Computed values

When CaIr2O6 (P-31m, #162) is calculated with MACE-MPA-0 (machine-learned potential) (remark: without LO-TO splitting), the highest Γ-point phonon frequency is 560 cm⁻¹.
We ran PET-OMAD-S (machine-learned potential) on PdAg2Cu3Sn6 (P3m1, #156) and found that its mean atomic volume is 20 Å³ per atom.